We ran PET-OMat-S (machine-learned potential) on CoRh [Pnma] and found that its unit cell volume (Z = 4) is 101.2 Å³.
We ran optB88-vdW on phosphorus (P) [Cmce] and found that its unit cell volume is 161.1 Å³ and its number of atoms in the cell is 8.
When KNa<sub>3</sub>Pa<sub>2</sub>S<sub>6</sub> [C2/m] is calculated with r2SCAN, the unit cell volume is 599.5 Å³ and the number of formula units Z is 2.
We ran r2SCAN on alpha-WB [I41/amd] and found that its unit cell volume is 165.4 Å³ and its number of atoms in the cell is 16.
When Ba<sub>2</sub>ZnSi<sub>2</sub>O<sub>7</sub> [C2/c] is calculated with r2SCAN, the volume of the conventional unit cell is 714.7 Å³ and the number of formula units Z is 4.
When Sr<sub>4</sub>TiGeV<sub>2</sub>O<sub>12</sub> [P4/mmm] is calculated with r2SCAN+U, the volume of the unit cell is 230.2 Å³ and the number of atoms in the cell is 20.
When YCo4Ga8 [I4/mmm] is calculated with r2SCAN, the unit cell volume (Z = 2) is 369.2 Å³ and the volume per atom is 14.20 Å³.
When Cu<sub>3</sub>In [Cmcm] is calculated with LDA, the unit-cell volume (16 atoms) is 209.9 Å³.